formula; symmetry; case; theory; remark; result
Sr3SiO (100) with a GaF3 (10-14) overlayer; -; -; r2SCAN+rVV10 with HSE06 band edges; -; "VBM of GaF3 relative to Sr3SiO -7.87 eV; CBM of GaF3 relative to Sr3SiO -0.790 eV"
Zr2FeGa3; P63/mmc, No. 194; -; r²SCAN; -; "mean Zr Bader volume 16.0 Å³; mean Fe Bader volume 15.4 Å³; mean Ga Bader volume 17.2 Å³"
Mg5Zn3; C2/m; -; r²SCAN; -; "plasma frequency ωp 6.28 eV; root mean square (RMS) electron velocity on the Fermi surface 9.11 ×10⁵ m/s; ρλ 12.0 ×10⁻¹⁶ Ω m²; lowest plasma frequency ωp 5.97 eV; plasma frequency along the direction where it is highest 6.79 eV; ρ0λ along the best axis 10.6 ×10⁻¹⁶ Ω m²"
Nd2CdTe4; Fd-3m, No. 227; temperature: 300; Boltzmann equation in PET-OMat, on a structure that the potential relaxed and DFT didn't; -; "coherence fraction κC/κL at 300 K (MLIP, BTE) 9.26 %; fraction of the scattering of heat-carrying phonons arising from four-phonon (4ph) processes at 300 K in a Boltzmann transport calculation with a machine learning interatomic potential (MLIP) 11.1 %; cutoff MFP giving half of the total lattice thermal conductivity at 300 K by the BTE with a machine-learned force field 45.0 nm; lattice contribution to the a-axis thermal conductivity at 300 K (MLFF + BTE) 1.23 W/mK; lattice contribution to the thermal conductivity along b at 300 K (Boltzmann transport, ML interatomic potential) 1.23 W/mK; MLIP-based BTE lattice thermal conductivity along c at 300 K 1.23 W/mK"
Pm-3m Sc3InN(100) on Fddd Ag2SeO4(001); -; -; r2SCAN+rVV10; this method failed a lab check: work of separation; work of interfacial separation 5.25 J/m2
YAlB2O6; C2/c, No. 15; -; DD-RSH-CAM with spin-orbit coupling; -; calculated Eg 9.70 eV
Sn3Si6C; Imm2, No. 44; under an applied pressure of 1 GPa; PBEsol; -; softest optical mode frequency at q = 0 (negative if unstable) 52.02 cm⁻¹
Ca2PdAl3; P63/mmc, No. 194; -; r²SCAN; -; "electric field gradient (EFG) Vzz at calcium nuclei 1.01 ×10²¹ V/m²; EFG asymmetry parameter η at the Ca site 0.00; Ca quadrupolar coupling constant CQ (absolute value) 0.991 MHz; highest ν_NQR(Ca) 0.212 MHz; electric field gradient (EFG) Vzz at palladium nuclei -0.73 ×10²¹ V/m²; EFG asymmetry parameter η at the Pd site 0.00"